At the r²SCAN+U level, Zn2CoWO6 (#146) shows a ∂Eg/∂p of -24.8 meV/GPa, a calculated V(dE_g/dV) of 4.04 eV, a calculated volume deformation potential of the minimum direct band gap of 3.90 eV, a d ln M/d ln V of 0.06 and a bulk modulus under hydrostatic loading of 162 GPa.
According to r²SCAN, Ca2GaTaO6 (#12) has a ∂Eg/∂p of 27.3 meV/GPa, a calculated V(dE_g/dV) of -5.08 eV, a calculated volume deformation potential of the minimum direct band gap of -5.08 eV and a bulk modulus under hydrostatic loading of 186 GPa.
At the r²SCAN+U level, MnTi(BO3)2 (#148) shows a ∂Eg/∂p of -33.2 meV/GPa, a calculated V(dE_g/dV) of 4.92 eV, a calculated volume deformation potential of the minimum direct band gap of 4.71 eV, a d ln M/d ln V of 0.09 and a bulk modulus under hydrostatic loading of 148 GPa.
According to r²SCAN, GaV3O9 (#15) has a ∂Eg/∂p of -4.5 meV/GPa, a calculated V(dE_g/dV) of 0.19 eV, a calculated volume deformation potential of the minimum direct band gap of -0.13 eV and a bulk modulus under hydrostatic loading of 42.6 GPa.